Simulation summary

r2SCAN + SOC predicts that electrons in SiO2 [Cc] has a Seebeck coefficient at 600 K (doping 1e+18 per cm³) of -508 μV/K, a Seebeck coefficient at 600 K (doping 1e+19 per cm³) of -312 μV/K and a Seebeck coefficient at 600 K (doping 1e+20 per cm³) of -134 μV/K.